Calculated properties

| Compound | Space group | Case | Method | Remark | Result |
|---|---|---|---|---|---|
| Ag2HgSiS4 | I-42m | S_{Hg} center, defect formation energy minimized over growth conditions | r²SCAN with HSE06 band edges | further charges may be stable | formation energy at the VBM for charge state +1 1.48 eV; formation energy at the VBM for charge state 0 1.27 eV; formation energy at the VBM for charge state -1 2.44 eV; formation energy at the VBM for charge state -2 3.60 eV |
| Zr2N2Se | P6_3/mmc | V_{Se} center, defect formation energy minimized over growth conditions | r²SCAN with HSE06 band edges | further charges may be stable | formation energy at the VBM for charge state +2 -0.49 eV; formation energy at the VBM for charge state +1 0.58 eV |
| Bi2Se2S | Pnma | F_{S} center, defect formation energy minimized over growth conditions | r²SCAN+rVV10 with HSE06 band edges | - | formation energy at the VBM for charge state +1 -0.66 eV; formation energy at the VBM for charge state -1 2.16 eV |
| cinnabar-type mercury(II) telluride | - | Te_{Hg} center, defect formation energy minimized over growth conditions | r²SCAN+rVV10 with HSE06 band edges | further charges may be stable | formation energy at the VBM for charge state +2 0.90 eV; formation energy at the VBM for charge state +1 0.78 eV; formation energy at the VBM for charge state 0 0.72 eV; formation energy at the VBM for charge state -1 1.41 eV; formation energy at the VBM for charge state -2 1.94 eV |
| ZnV2O6 | Pbcn | interstitial V, in the growth that favours it most | r²SCAN with HSE06 band edges | further charges may be stable | formation energy at the VBM for charge state +4 -7.26 eV; formation energy at the VBM for charge state +3 -4.83 eV; formation energy at the VBM for charge state +2 -2.44 eV; formation energy at the VBM for charge state +1 0.05 eV; formation energy at the VBM for charge state 0 2.71 eV |
| Bi6MgO8(SO4)2 | C2 | Pb_{Bi} center, 4c position, (x, y, z) = (0.15, 0.51, 0.65), growth chemical potentials minimizing the defect's E_form | r²SCAN with HSE06 band edges | further charges may be stable | formation energy at the VBM for charge state +1 0.76 eV; formation energy at the VBM for charge state 0 1.33 eV; formation energy at the VBM for charge state -1 2.29 eV |
| MgGa2SiAs4 | I-42m | Al_{Si} center, defect formation energy minimized over growth conditions | r²SCAN with HSE06 band edges | - | formation energy at the VBM for charge state 0 1.12 eV; formation energy at the VBM for charge state -1 1.16 eV |
| cadmium orthoarsenate (Cd3(AsO4)2) | P2_1/c | In_{Cd} center, Wyckoff position 4e (0.05, 0.12, 0.16), at the chemical potential limit most favorable to the defect | r²SCAN with HSE06 band edges | - | formation energy at the VBM for charge state +1 -2.48 eV; formation energy at the VBM for charge state 0 0.99 eV |
| Hf3Ni4Bi4 | I-42m | V_{Bi} center, Wyckoff position 4e (0, 0, 0.27), at the chemical potential limit most favorable to the defect | r²SCAN with HSE06 band edges | further charges may be stable | formation energy at the VBM for charge state +3 4.84 eV; formation energy at the VBM for charge state +2 4.40 eV; formation energy at the VBM for charge state +1 3.99 eV; formation energy at the VBM for charge state 0 4.33 eV |
| BaMg5Bi4 | P-3m1 | Pr on Ba's site, in the growth that favours it most | r²SCAN+rVV10 with HSE06 band edges | - | formation energy at the VBM for charge state +1 -0.48 eV; formation energy at the VBM for charge state 0 0.11 eV |
| hawleyite (cadmium monosulfide) | - | N_{S} center, defect formation energy minimized over growth conditions | r²SCAN with HSE06 band edges | - | formation energy at the VBM for charge state +3 2.59 eV; formation energy at the VBM for charge state +2 2.77 eV; formation energy at the VBM for charge state 0 3.55 eV; formation energy at the VBM for charge state -1 4.22 eV |
| Zn4P6ON12 | I-43m | N on Zn's site, in equilibrium with the phases into which the crystal would decompose | r²SCAN with HSE06 band edges | - | formation energy at the VBM for charge state +3 5.57 eV; formation energy at the VBM for charge state +2 5.21 eV; formation energy at the VBM for charge state +1 6.00 eV; formation energy at the VBM for charge state 0 7.24 eV; formation energy at the VBM for charge state -1 9.26 eV; formation energy at the VBM for charge state -2 12.80 eV |
| InAlN2 | I-42d | N_{i} center, assuming phase equilibrium with the bulk decomposition products | r²SCAN with HSE06 band edges | further charges may be stable | formation energy at the VBM for charge state +2 1.45 eV; formation energy at the VBM for charge state +1 2.21 eV; formation energy at the VBM for charge state 0 4.24 eV; formation energy at the VBM for charge state -1 7.22 eV |
| LaYZn2As2O2 | P4mm | F_{O} center, defect formation energy minimized over growth conditions | r²SCAN with HSE06 band edges | further charges may be stable | formation energy at the VBM for charge state 0 1.07 eV |
| lanthanum zirconium oxide (La2Zr2O7) | C2/m | La_{i} center, defect formation energy minimized over growth conditions | r²SCAN with HSE06 band edges | further charges may be stable | formation energy at the VBM for charge state +3 -9.20 eV; formation energy at the VBM for charge state +2 -5.35 eV; formation energy at the VBM for charge state +1 -0.92 eV; formation energy at the VBM for charge state 0 4.50 eV; formation energy at the VBM for charge state -2 14.94 eV |
| cubic indium mononitride | - | P_{N} center, assuming phase equilibrium with the bulk decomposition products | r²SCAN with HSE06 band edges | - | formation energy at the VBM for charge state +4 3.03 eV; formation energy at the VBM for charge state +3 2.54 eV; formation energy at the VBM for charge state +2 2.59 eV; formation energy at the VBM for charge state +1 2.10 eV; formation energy at the VBM for charge state 0 2.06 eV |
| C8H20Cl4N2Pb | P2_1/c | V_{N} center, assuming phase equilibrium with the bulk decomposition products | r²SCAN+rVV10 with HSE06 band edges | further charges may be stable; By its imaginary polar vibration the perfect crystal would distort at 0 K, and these numbers are for the undistorted form | formation energy at the VBM for charge state +1 0.44 eV; formation energy at the VBM for charge state -1 2.23 eV |
| La2O2(O2) | C2/m | C_{O} center, 4i site at (0.43, 0, 0.57), in equilibrium with the host's decomposition products | r²SCAN with HSE06 band edges | - | formation energy at the VBM for charge state +2 4.53 eV; formation energy at the VBM for charge state +1 6.16 eV; formation energy at the VBM for charge state 0 8.63 eV; formation energy at the VBM for charge state -1 12.20 eV; formation energy at the VBM for charge state -2 16.40 eV |
| PbFCl-type strontium chloride fluoride | - | V_{Cl} center, defect formation energy minimized over growth conditions | r²SCAN with HSE06 band edges | - | formation energy at the VBM for charge state +1 -5.03 eV; formation energy at the VBM for charge state 0 0.50 eV; formation energy at the VBM for charge state -1 7.10 eV |
| beryllium monosulfide (BeS) | R3m | Li_{i} center, defect formation energy minimized over growth conditions | r²SCAN with HSE06 band edges | - | formation energy at the VBM for charge state +1 -1.21 eV; formation energy at the VBM for charge state 0 2.75 eV |
| Sr3ZnPtO6 | R-3c | Co on Zn's site, in the growth that favours it most | r²SCAN with HSE06 band edges | - | formation energy at the VBM for charge state +2 -0.89 eV; formation energy at the VBM for charge state +1 -0.72 eV; formation energy at the VBM for charge state -1 3.69 eV |
| mercury(II) hydroxide nitrate (Hg(NO3)(OH)) | P2_1/c | F_{O} center, position 4e, fractional coordinates 0.11, 0.63, 0.9, with the crystal's decomposition phases as atomic reservoirs | r²SCAN+rVV10 with HSE06 band edges | - | formation energy at the VBM for charge state +1 -0.76 eV; formation energy at the VBM for charge state -1 4.03 eV |
| ZrO2 | P42/nmc | interstitial Mo, in the growth that favours it most | r²SCAN with HSE06 band edges | further charges may be stable | formation energy at the VBM for charge state +6 -13.13 eV; formation energy at the VBM for charge state +5 -10.98 eV; formation energy at the VBM for charge state +4 -8.40 eV; formation energy at the VBM for charge state +3 -6.00 eV; formation energy at the VBM for charge state +2 -3.35 eV |
| La2GaN3 | C2/c | La_{Ga} center, assuming phase equilibrium with the bulk decomposition products | r²SCAN with HSE06 band edges | - | formation energy at the VBM for charge state +2 1.79 eV; formation energy at the VBM for charge state +1 2.08 eV; formation energy at the VBM for charge state 0 2.85 eV; formation energy at the VBM for charge state -1 5.62 eV; formation energy at the VBM for charge state -2 7.96 eV |